{"compound": "monoclinic Be2 Se3 Zn1(010) slab", "space_group": "Cc, monoclinic", "method": "r2SCAN", "surface ionization energy [eV]": 6.08}